When Ba2MnSnO6 in Fm-3m is calculated with r2SCAN+U, the valence-band separation Ev1 − Ev2 within the VBM spin channel is 0.00 eV.

We ran r2SCAN+U on NH4Fe(HAsO4)2 in P-1 and found that its valence-band separation Ev1 − Ev2 within the VBM spin channel is 0.00 eV.

We ran r2SCAN+rVV10 on KRuH2Br8 in C2/m and found that its valence-band separation Ev1 − Ev2 within the VBM spin channel is 0.11 eV.

When Rb2BiUTe4 in P2/m is calculated with r2SCAN+rVV10, the valence-band separation Ev1 − Ev2 within the VBM spin channel is 0.01 eV.

We ran r2SCAN+U on MnRh2O4 in Fd-3m and found that its valence-band separation Ev1 − Ev2 within the VBM spin channel is 0.00 eV.

We ran r2SCAN+U on Ti3O5 in P2/c and found that its valence-band separation Ev1 − Ev2 within the VBM spin channel is 0.00 eV.

When KBa2CrCl8 in P-1 is calculated with r2SCAN+U+rVV10, the valence-band separation Ev1 − Ev2 within the VBM spin channel is 0.00 eV.

We ran r2SCAN on CmZnSbO in P4/nmm and found that its valence-band separation Ev1 − Ev2 within the VBM spin channel is 0.00 eV.